1. Ir3Rh4Co2 (C2/m): DFT (r2SCAN) number of 3d electrons per cobalt atom in filled states 7.6, cobalt 3d band centre (filled states only, Fermi level at zero) -2.93 eV, number of 4d electrons per rhodium atom in filled states 8.2, rhodium 4d band centre (filled states only, Fermi level at zero) -3.17 eV, number of 5d electrons per iridium atom in filled states 7.9, iridium 5d band centre (filled states only, Fermi level at zero) -3.64 eV
2. Na5TlC12(BH4)2 (P2_1/m): r2SCAN+rVV10 enthalpy of formation -0.17 eV/atom
3. In2Al4As5Bi (P3m1): r2SCANh computed min. direct gap 0.733 eV
4. La2SbO (P4/nmm): r2SCAN+rVV10 theoretical density 6.72 g/cm³, ΔE vs. competing phases 7 meV atom⁻¹, cohesive energy Ec 5.89 eV/atom, electronic density of states at the Fermi level N(EF) 0.53 per eV per atom